Simulation summary

When C11b NbSi₂ (No. 139) is calculated with GGA-PBE, the unit cell volume (6 atoms) is 89.03 Å³.
When GaSF (No. 156) is calculated with r²SCAN+D3(BJ), the unit-cell volume (Z = 1) is 57.39 Å³ and the volume per atom is 19.13 Å³.
When Cs₂PtXe (No. 225) is calculated with r²SCAN+rVV10, the unit cell volume (16 atoms) is 631.0 Å³.
When KSb (No. 14) is calculated with BEEF-vdW, the unit cell volume (Z = 8) is 651.0 Å³.
We ran r²SCAN on ZrIr₂Pt (No. 123) and found that its unit cell volume is 62.84 Å³, its number of formula units Z is 1 and its volume per atom is 15.71 Å³.
When TaV₅Sn₆ (No. 71) is calculated with r²SCAN, the unit-cell volume (Z = 2) is 488.2 Å³.
We ran HSE on ScRhO₃ (No. 161) and found that its volume of the unit cell (hexagonal axes) is 328.8 Å³ and its number of formula units Z is 6.
We ran optB86b-vdW on BaCu (No. 194) and found that its unit-cell volume is 273.6 Å³ and its number of atoms in the cell is 8.
We ran r²SCAN+rVV10 on BaPb₂O₂Te (No. 11) and found that its unit cell volume is 314.6 Å³ and its number of atoms in the cell is 12.
When CdHg2ZnS4 (P3m1) is calculated with r²SCAN, the unit cell volume (8 atoms) is 193.6 Å³ and the volume per atom is 24.20 Å³.
We ran r²SCAN on Sr₂Ga₃Si₄ (No. 164) and found that its unit cell volume is 1319 Å³ and its number of atoms in the cell is 54.
We ran PET-OMat-S (machine-learned potential) on Rb2K2HClBr2 (P2/m) and found that its volume of the conventional unit cell (Z = 1) is 289.7 Å³.
When Ga₃Al₂AsSb₄ (No. 160) is calculated with GGA-PBEsol, the volume of the unit cell (hexagonal axes) is 829.5 Å³ and the number of atoms in the cell is 30.
When Sc₅SeP₄ (No. 166) is calculated with r²SCAN, the cell volume V (hexagonal axes) is 573.7 Å³ and the number of atoms in the cell is 30.
When LaMgIrO₆ (No. 149) is calculated with r²SCAN, the unit cell volume (9 atoms) is 120.6 Å³.
When MnAl₂ (No. 123) is calculated with LDA (remark: doubtful), the volume of the conventional unit cell is 45.09 Å³ and the number of atoms in the cell is 3.
When TaPd₆Sb (No. 123) is calculated with r²SCAN, the unit-cell volume is 126.4 Å³ and the number of formula units Z is 1.
When Cu₂NBr (No. 115) is calculated with SevenNet-l3i5 (machine-learned potential), the cell volume (Z = 1) is 67.47 Å³.
We ran LDA on Co₃SSe₂ (No. 129) (remark: doubtful) and found that its volume of the unit cell (Z = 2) is 188.4 Å³.
We ran r²SCAN+rVV10 on CuBS₂ (No. 122) and found that its unit cell volume is 222.7 Å³ and its number of atoms in the cell is 16.
When ordered Al₀.₇₅Ga₀.₂₅P (No. 215) is calculated with GFN1-xTB (tight binding), the unit cell volume (8 atoms) is 173.2 Å³.
We ran GGA-PBEsol on Zr₃SiO₈ (No. 215) and found that its unit cell volume is 125.8 Å³, its number of atoms in the cell is 12 and its volume per atom is 10.49 Å³.
When K₂PS₅ (No. 2) is calculated with r²SCAN+rVV10, the unit cell volume (Z = 2) is 419.5 Å³ and the volume per atom is 26.22 Å³.
When LiBa₂AlSn₂ (No. 115) is calculated with GGA-PBE, the volume of the conventional unit cell (Z = 1) is 188.5 Å³.
When Li4RaSb2 (R-3m) is calculated with PET-MAD-S 1.6 (machine-learned potential), the unit cell volume (hexagonal axes) is 544.3 Å³ and the number of formula units Z is 3.
We ran HSE on Sr₃Sc₂Cu₂O₅Te₂ (No. 139) and found that its cell volume is 485.9 Å³ and its number of atoms in the cell is 28.
We ran TPSS on Mn₂CoFe (No. 123) and found that its unit cell volume (Z = 1) is 44.53 Å³ and its volume per atom is 11.13 Å³.
We ran r²SCAN on YCo₃Si (No. 129) and found that its unit-cell volume (Z = 2) is 145.4 Å³.
We ran r²SCAN+rVV10 on ordered FeSe₀.₅S₁.₅ (No. 4) and found that its cell volume V is 164.8 Å³, its number of atoms in the cell is 12 and its volume per atom is 13.73 Å³.
We ran rev-vdW-DF2 on ordered Ge₀.₂Si₀.₈C (No. 160) and found that its unit-cell volume (hexagonal axes) is 325.0 Å³ and its number of atoms in the cell is 30.
When Zr₆FeGaSn (No. 174) is calculated with r²SCAN, the cell volume is 185.5 Å³ and the number of atoms in the cell is 9.
When Cs₄Sn₃PbF₁₂ (No. 229) is calculated with SevenNet-0 (machine-learned potential), the unit-cell volume (Z = 2) is 900.4 Å³ and the volume per atom is 22.51 Å³.